Computed values

Within HSE, calcium chromium chloride (CaCrCl₆) (space group #148) is found to have a net moment of 0.25 μB/atom.
Within r²SCAN+rVV10, KHf₄Si₆Te₂ (space group #65) is found to have a net moment of 0.00 μB/atom.
Within r²SCAN, the V-Au compound V₅Au (space group #65) is found to have a net moment of 0.00 μB/atom.
Within r²SCAN, the V-Mo-Fe compound V₃MoFe₂ (space group #65) is found to have a net moment of 0.23 μB/atom.
Fe3InSn5 (space group P6/mmm) was studied in r²SCAN, where its net moment equals 0.83 μB/atom.
Y3Fe7Ni2 (space group R-3m) was studied in r²SCAN, where its net moment equals 1.33 μB/atom.
Within r²SCAN+rVV10, cesium cadmium neptunium selenide (Cs₂CdNp₂Se₆) (space group #12) is found to have a net moment of 0.00 μB/atom.
Cu₁₆AlB₁₅Se₃₂ (space group #82) was studied in r²SCANh, where its net moment equals 0.00 μB/atom.
the W-Co-Rh compound W₂CoRh (space group #139) was studied in r²SCAN, where its net moment equals 0.00 μB/atom.
the Co-Pd-In compound CoPd₁₂In₃ (space group #123) was studied in r²SCAN, where its net moment equals 0.00 μB/atom.
HfTeO₅ (space group #15) was studied in r²SCAN, where its net moment equals 0.00 μB/atom.
Ce₃Cu₄As₄O₂ (space group #139) was studied in r²SCAN, where its net moment equals 0.00 μB/atom.
Within r²SCAN, Ga₄Sb₂O₉ (space group #55) is found to have a net moment of 0.00 μB/atom.
lithium cobalt rhodium fluoride (LiCoRhF₆) (space group #102) was studied in r²SCAN+U, where its net moment equals 0.00 μB/atom.
Nd₂BC (space group #12) was studied in rev-vdW-DF2 (remark: 4f moments left out), where its net moment equals 0.00 μB/atom.
Within HSE, barium cobalt oxide (BaCoO₂) (space group #152) is found to have a net moment of 0.00 μB/atom.
Within GGA-PBEsol, the Ir-Mn compound Ir₅Mn (space group #6) (pressurized to 4 GPa) is found to have a net moment of 0.24 μB/atom.
uraninite (uranium dioxide) was studied in PBE0 (remark: in its own antiferromagnetic order), where its net moment equals 0.00 μB/atom.
LaYCo2Bi4 (space group P4mm) (1 + 1 superlattice) was studied in GGA-PBEsol, where its net moment equals 0.23 μB/atom.
Within GGA-PBEsol, TiMnCo4Sn2 (space group P4/nmm) is found to have a net moment of 0.88 μB/atom.
Within r²SCAN+rVV10, the Sr-Zn-Ga compound Sr₄ZnGa (space group #123) is found to have a net moment of 0.09 μB/atom.
Within r²SCAN, Mn3Pt4Au (space group Pmmm) is found to have a net moment of 0.57 μB/atom.
LiNd₅Cu₂Ta(SO₄)₆(TeO₃)₆ (space group #1) was studied in r²SCAN+U (remark: 4f moments left out; the magnetic order is undecided), where its net moment equals 0.02 μB/atom.
Within GGA-PBEsol, the Ru-Co-Ni compound Ru₄CoNi₃ (space group #44) (pressurized to 5 GPa) is found to have a net moment of 0.13 μB/atom.